DFT results

When monoclinic Rb3LaF6 (space group P2_1/c, no. 14) is calculated with PBE0 (remark: the crystal is unstable), the energy required to liberate HF by reaction with water vapour is 0.91 eV per HF.